Calculated properties

Task: estimate the DFT-PBEsol result for MnFeCo₆Ga₄ intermetallic (Cmmm) (1 + 1 superlattice).
Answer: mean separation ⟨d⟩ between iron and its 14 closest neighbors 2.609 Å